DFT-HSE06 run on Zr3Ti3Sn2Si (P-62m) finished: volume of the conventional unit cell = 177.1 Å³, number of formula units Z = 1
PBE+U run on CaInCrF6 (P321) finished: conventional cell volume = 448.7 Å³, number of formula units Z = 3
DFT-r2SCAN run on LiScTe2 (P-3m1) finished: unit cell volume (Z = 1) = 104.1 Å³, volume per atom = 26.02 Å³
DFT-PBEsol run on MgHgZnTe3 (Imm2) finished: volume of the unit cell (Z = 2) = 382.7 Å³
SevenNet-l3i5 (machine-learned potential) run on Hf2Si (dihafnium silicide) (I4/mcm) finished: unit cell volume = 224.8 Å³, number of formula units Z = 4
DFT-r2SCAN run on Mg2IrCu (P4/mmm) finished: volume of the unit cell = 59.28 Å³, number of atoms in the cell = 4
r2SCAN+U run on Mn2FeO5 (Cmcm) finished: unit-cell volume = 352.6 Å³, number of formula units Z = 4
revTPSS run on AlB2N2P (I-4m2) finished: conventional cell volume = 112.7 Å³, number of formula units Z = 2
PBE+D3(BJ) run on Sn3SiTe8 (P-3m1) finished: conventional cell volume = 347.4 Å³, number of formula units Z = 1
DFT-r2SCAN run on FeIr3 (I4/mmm) finished: volume of the unit cell (8 atoms) = 110.3 Å³
DFT-r2SCAN run on W2FeB2 (Immm) finished: unit cell volume = 103.4 Å³, number of formula units Z = 2
r2SCAN+U run on CsFe(SeO4)2 (P-3m1) finished: unit cell volume = 217.0 Å³, number of atoms in the cell = 12
PBE+D3 run on In4Se3 (Pnnm) finished: volume of the conventional unit cell = 770.8 Å³, number of atoms in the cell = 28
DFT-PBEsol run on SrCa4Ag5 (P4/mmm) finished: cell volume V (10 atoms) = 249.8 Å³
DFT-r2SCAN run on Si4GeC3 (P-43m) finished: cell volume (8 atoms) = 101.2 Å³
DFT-r2SCAN run on huntite-type terbium gallium borate finished: conventional cell volume (hexagonal axes) = 576.0 Å³, number of formula units Z = 3
Stillinger-Weber (force field) run on Cd3ZnS2Se2 (P3m1) finished: conventional cell volume = 198.9 Å³, number of formula units Z = 1, volume per atom = 24.86 Å³
r2SCAN+U run on Ni2In2O5 (P-1) finished: conventional cell volume = 304.0 Å³, number of formula units Z = 3
SevenNet-0 (machine-learned potential) run on YbPbTe2 (R-3m) finished: unit-cell volume (hexagonal axes) = 405.8 Å³, number of atoms in the cell = 12, volume per atom = 33.82 Å³
DFT-r2SCAN run on Ni12Al3Ge (P4/mmm) finished: unit cell volume = 175.7 Å³, number of atoms in the cell = 16
DFT-r2SCAN run on In3Ge2 (P-3) finished: unit cell volume (Z = 12) = 1513 Å³
r2SCAN+rVV10 run on Rb2PrCl5 (Pnma) finished: unit cell volume (32 atoms) = 938.2 Å³, volume per atom = 29.32 Å³
r2SCAN+rVV10 run on Li3TaS4 (I-42m) finished: unit cell volume = 341.3 Å³, number of formula units Z = 2, volume per atom = 21.33 Å³
MACE-MPA-0 (machine-learned potential) run on Ge2Sb2Se3S2 (Cm) finished: volume of the unit cell = 487.9 Å³, number of formula units Z = 2
DFT-r2SCAN run on SrBi2HfO6 (R3) finished: unit cell volume (hexagonal axes) = 472.1 Å³, number of formula units Z = 3
DFT-PBE run on L12 ScGa3 finished: unit cell volume (Z = 1) = 70.23 Å³
DFT (LDA) run on L21 Ni2NbGa finished: unit cell volume (16 atoms) = 200.8 Å³
SevenNet-l3i5 (machine-learned potential) run on KRhTe2 (R3m) finished: unit-cell volume (hexagonal axes) = 346.8 Å³, number of atoms in the cell = 12
DFT-r2SCAN run on Y5Pd6 (Cmmm) finished: conventional cell volume (22 atoms) = 482.2 Å³
HSE06+D3(BJ) run on Re2S3Te (Pm) finished: unit-cell volume = 111.1 Å³, number of atoms in the cell = 6
DFT-r2SCAN run on CaMg2As2 (P-3m1) finished: unit-cell volume (Z = 1) = 116.5 Å³, volume per atom = 23.29 Å³
DFT-r2SCAN run on Y2NiSn6 (Cmmm) finished: conventional cell volume (Z = 2) = 436.0 Å³